crystal & symmetry & theory & remark & M$_{tot}$ [μB per formula unit] \\
\hline
MnFeAl & I4mm & LDA & - & 0.00 \\
Ni$_2$Mn$_2$Ba$_2$Sb$_3$As & C2 & HSE06 & another spin order may be lower & 10.0 \\
Sc$_5$Si$_6$ & Cmmm & r2SCAN & - & 0.00 \\
Ti$_4$RaO$_3$N$_3$ & I4/mmm & r2SCAN & - & 0.27 \\
CdSb2O6 & P-31m & r²SCAN+rVV10 & - & 0.00 \\
MoY$_3$S$_6$ & R$\bar{3}$ & PBEsol & not the ground state & 2.04 \\
Cu$_{11}$V$_3$Sb$_2$ & P4mm & LDA & - & 0.00 \\
MnYCsCl$_6$ & P312 & HSE06 & - & 5.00 \\
RuBaSi & P4/nmm & r2SCAN & - & 0.00 \\
Mn$_3$VGe$_2$C$_2$ & P3m1 & r2SCAN & another spin order may be lower & 6.30 \\
Ba2CuO2Br2 & P21/m & r²SCAN+rVV10 & - & 0.00 \\
Pt$_4$Se$_3$Br$_2$ & I$\bar{4}$m2 & r2SCAN & - & 0.00 \\
Mn2FePt9 & P-3m1 & PBEsol & another spin order may be lower & 12.82 \\
Ir$_3$Ti$_2$Li$_3$B & R3m & PBEsol & - & 0.22 \\
Al$_2$SbP & I$\bar{4}$2d & HSE06 & - & 0.00 \\
HgSiSe$_3$ & C222$_1$ & r2SCAN & - & 0.00 \\
NiBiNa$_4$O$_6$ & C2 & r²SCAN+U & the magnetic order is undecided & 1.00 \\
NbCsCl$_3$ & P6$_3$/mmc & PBE & - & 3.0 \\
bismuth nickelate (BiNiO$_3$) & Imma & r2SCAN & another spin order may be lower & 1.00 \\
Sc$_{10}$Cu$_4$Tl$_5$S$_{20}$ & Cmcm & r²SCAN+rVV10 & - & 0.00 \\
CoMgSi & P4/nmm & r2SCAN & - & 0.00 \\
Ca$_3$SrO$_4$ & Pm$\bar{3}$m & HSEsol & - & 0.00 \\
In$_2$AgLiTe$_4$ & P$\bar{4}$2c & r2SCAN & - & 0.00 \\
Zn$_2$CdS$_3$ & Cc & r2SCAN & - & 0.00 \\
Cu$_4$CsSb$_2$ & R$\bar{3}$m & r²SCAN+rVV10 & - & 0.00 \\
AuZrMg$_2$ & P3 & r2SCAN & the magnetic order is undecided & 0.06 \\
W$_3$TaCu$_4$O$_{16}$ & P1 & r2SCAN & the magnetic order is undecided & 1.00 \\
Mo$_6$ZrO$_{20}$ & P$\bar{1}$ & rev-vdW-DF2 & - & 0.00 \\
MoAg2 & Immm & LDA & doubtful; another spin order may be lower & 0.71 \\
MnNbSe3 & P21/m & r²SCAN+rVV10 & - & 0.00 \\
Ru$_2$SrBaO$_6$ & P4/mmm & r²SCAN+rVV10 & - & 4.19 \\
In2V2O7 & C2/m & vdW-DF-cx & - & 2.00 \\